When PrOs4P12 in Im-3 is calculated with DFT-r2SCAN, the reflectance at 450 nm is 42 %, the reflectance at 550 nm is 41 %, the reflectance at 633 nm is 45 % and the reflectance at 650 nm is 46 %. When ZrRh2 in Pnma is calculated with DFT-r2SCAN, the reflectance at 450 nm is 52 %, the reflectance at 550 nm is 53 %, the reflectance at 633 nm is 56 % and the reflectance at 650 nm is 56 %. When monoclinic C2NTi8 in C2/m is calculated with DFT-r2SCAN, the reflectance at 450 nm is 45 %, the reflectance at 550 nm is 50 %, the reflectance at 633 nm is 50 % and the reflectance at 650 nm is 50 %. We ran DFT-r2SCAN on orthorhombic Pd4Y3Zn4 in Immm and found that its reflectance at 450 nm is 49 %, its reflectance at 550 nm is 62 %, its reflectance at 633 nm is 67 % and its reflectance at 650 nm is 68 %. We ran DFT-r2SCAN on Ru3RhAl4 in P4/mmm and found that its reflectance at 450 nm is 39 %, its reflectance at 550 nm is 34 %, its reflectance at 633 nm is 43 % and its reflectance at 650 nm is 48 %. When cubic Cu2GeLi in Fm-3m is calculated with DFT-r2SCAN, the reflectance at 450 nm is 40 %, the reflectance at 550 nm is 12 %, the reflectance at 633 nm is 80 % and the reflectance at 650 nm is 84 %. When V2Fe3Rh3 in Pmmm is calculated with DFT-r2SCAN, the reflectance at 450 nm is 67 %, the reflectance at 550 nm is 67 %, the reflectance at 633 nm is 63 % and the reflectance at 650 nm is 63 %. When cubic GaTi2Zn in Fm-3m is calculated with DFT-r2SCAN, the reflectance at 450 nm is 45 %, the reflectance at 550 nm is 51 %, the reflectance at 633 nm is 57 % and the reflectance at 650 nm is 58 %. We ran DFT-r2SCAN on orthorhombic Ge2IrRuY2 in Pmc2_1 and found that its reflectance at 450 nm is 44 %, its reflectance at 550 nm is 45 %, its reflectance at 633 nm is 44 % and its reflectance at 650 nm is 44 %. When La2PdSi3 in Imm2 is calculated with DFT-r2SCAN, the reflectance at 450 nm is 45 %, the reflectance at 550 nm is 49 %, the reflectance at 633 nm is 48 % and the reflectance at 650 nm is 48 %. We ran r²SCAN+rVV10 on monoclinic Ge2La6PTe3 in C2/m and found that its reflectance at 450 nm is 34 %, its reflectance at 550 nm is 31 %, its reflectance at 633 nm is 28 % and its reflectance at 650 nm is 28 %. When hexagonal B4CaMo in P6/mmm is calculated with DFT-r2SCAN, the reflectance at 450 nm is 42 %, the reflectance at 550 nm is 47 %, the reflectance at 633 nm is 44 % and the reflectance at 650 nm is 44 %.